Simulation summary

Crystal; Symmetry; Theory; Volume [Å³ per atom]
F6InRu; C2/m; r2SCAN+rVV10; 13
MnO3Tm; Pnma; r2SCAN+U; 11